Task: estimate the rev-vdW-DF2 result for GaAsSiS (P3m1).
Answer: cell volume 90.29 Å³ and number of formula units Z 1

Q: What does SevenNet-0 (machine-learned potential) give for NbHf₂Sc (Pmm2) (remark: doubtful: it relaxed to a cell whose proportions differ from the given one's by over 8%)?
A: The volume of the conventional unit cell (4 atoms) is 86.57 Å³.

Task: estimate the DFT-PBEsol result for MgCs₂H₄ (I4/mmm).
Answer: unit cell volume 261.1 Å³, number of atoms in the cell 14 and volume per atom 18.65 Å³

Task: estimate the DFT-r2SCAN result for In₄NiCuAg₆ (Cm).
Answer: conventional cell volume (Z = 2) 425.2 Å³

Task: estimate the DFT-PBEsol result for In₅Co₄Fe (P4/mmm).
Answer: volume of the conventional unit cell (Z = 1) 147.5 Å³ and volume per atom 14.75 Å³

Q: What does DFT-r2SCAN give for CoRu7 (P-6m2)?
A: The unit cell volume is 105.4 Å³ and the number of atoms in the cell is 8.

Q: What does DFT-PBE give for MoGd₂O₄N (P1̄)?
A: The unit cell volume is 226.7 Å³ and the number of atoms in the cell is 16.

Q: What does DFT-r2SCAN give for MoPtO₄ (Pnc2)?
A: The unit cell volume is 140.7 Å³ and the number of atoms in the cell is 12.

Q: What does DFT-r2SCAN give for SnLa₂S₅ (Pbam)?
A: The conventional cell volume is 364.5 Å³ and the number of atoms in the cell is 16.

Q: What does DFT-r2SCAN give for Ga₂In₃As₂Sb₃ (I4̄m2)?
A: The conventional cell volume is 598.8 Å³ and the number of formula units Z is 2.

Q: What does PET-OMat-S (machine-learned potential) give for TiVMoIr (F-43m)?
A: The cell volume V (Z = 4) is 234.0 Å³.

Task: estimate the DFT-r2SCAN result for Sn₅Ti₄O₁₈ (P321).
Answer: unit-cell volume (27 atoms) 301.3 Å³ and volume per atom 11.16 Å³

Q: What does DFT-PBEsol give for Cu₃Ni₆Ru₄Co₂ (C2/m)?
A: The unit-cell volume (30 atoms) is 343.6 Å³.

Q: What does rVV10 give for Cr₂ZrSe₈ (P3̄m1)?
A: The unit cell volume is 296.5 Å³ and the number of atoms in the cell is 11.

Task: estimate the r2SCANh result for CaLu2HfO6 (P21).
Answer: unit cell volume (20 atoms) 248.6 Å³

Q: What does DFT-PBE give for WSnO₅ (I4mm)?
A: The unit cell volume is 267.7 Å³ and the number of formula units Z is 2.

Q: What does DFT-r2SCAN give for SrBaZr2O6 (P4/mmm)?
A: The cell volume is 145.6 Å³, the number of formula units Z is 1 and the volume per atom is 14.56 Å³.

Task: estimate the r2SCAN+rVV10 result for Co₅Fe₃ (P4̄m2).
Answer: unit cell volume (8 atoms) 89.28 Å³ and volume per atom 11.16 Å³

Q: What does r2SCAN+SOC give for PtLaSi₃ (I4mm)?
A: The conventional cell volume is 183.4 Å³, the number of formula units Z is 2 and the volume per atom is 18.34 Å³.

Q: What does r2SCAN+U give for VAl₂O₄ (Imma)?
A: The cell volume (28 atoms) is 269.1 Å³.

Q: What does DFT-r2SCAN give for NdRbCs₂F₆ (P2₁/c)?
A: The volume of the conventional unit cell (Z = 2) is 470.2 Å³ and the volume per atom is 23.51 Å³.

Q: What does r2SCAN+rVV10 give for Al₅Ru₆Ge (Cmmm)?
A: The cell volume V (24 atoms) is 316.1 Å³.

Q: What does optB88-vdW give for HfSSe (P6̄m2)?
A: The unit-cell volume (Z = 2) is 142.9 Å³.

Q: What does DFT-r2SCAN give for Ti₂YO₅F (Pmc2₁)?
A: The cell volume is 219.4 Å³ and the number of formula units Z is 2.

Q: What does HSE12 give for Ag₂BC₂ (I4/mmm)?
A: The unit cell volume (10 atoms) is 128.2 Å³.

Task: estimate the vdW-DF2 result for Sr2CoPO6 (Fm-3m).
Answer: unit-cell volume (Z = 4) 465.9 Å³

Q: What does DFT (LDA) give for Al₂AgNi (R3m)?
A: The cell volume (hexagonal axes, Z = 3) is 169.5 Å³.

Q: What does r2SCAN+rVV10 give for 3R-MoS2 (R3m)?
A: The conventional cell volume (hexagonal axes) is 162.3 Å³, the number of atoms in the cell is 9 and the volume per atom is 18.03 Å³.

Q: What does DFT-PBEsol give for Al₆Ag₃Ni (P3̄m1)?
A: The unit-cell volume (20 atoms) is 327.9 Å³ and the volume per atom is 16.39 Å³.

Task: estimate the DFT-PBE result for CoRhAs (Pnma).
Answer: volume of the conventional unit cell 158.0 Å³, number of atoms in the cell 12 and volume per atom 13.17 Å³

Task: estimate the r2SCAN+rVV10 result for Ag₃K₃As₂ (R3̄m).
Answer: unit cell volume (hexagonal axes, Z = 3) 643.2 Å³ and volume per atom 26.80 Å³

Q: What does r2SCAN+U give for NiCuF₆ (R3̄)?
A: The unit cell volume (hexagonal axes, Z = 3) is 269.5 Å³.